DFT results

Formula & Symmetry & Method & Volume per atom [Å3/atom] \\
\hline
OsAcLiH₆ & P-6m2, no. 187 & r2SCAN & 10 \\